When triclinic NaSr2InI4Br2 [P1] is calculated with HSE06 (remark: doubtful: it includes the strain energy of another functional's geometry), the NaSr2InBr6–NaSr2InI6 mixing energy (R3 endmembers as reference) is 6.544 meV atom⁻¹.
We ran r2SCAN on tetragonal francium ytterbium fluoride Fr2YbF4 [I4/mmm] and found that its imaginary part of the interband dielectric function at 3 eV is 0.77 and its imaginary part of the interband dielectric function at 5 eV is 0.08.
We ran a dielectric-dependent hybrid + SOC on the KxNa1−xNbO3 (x = 0.5)–KNbO3 heterointerface, coherently strained to (001)-oriented K0.5Na0.5NbO3 (remark: this method failed a lab check: barrier for electrons) and found that its band offset CBM(KNbO3) − CBM(K0.5Na0.5NbO3) is -0.109 eV.
When a (010)-oriented orthorhombic lanthanum tantalum oxide LaTa3O9 surface [Pnma] (outermost layer half a plane of LaO3, subsurface 2 O, from the bulk band edges) is calculated with r2SCAN, the surface electron affinity χ is 3.28 eV.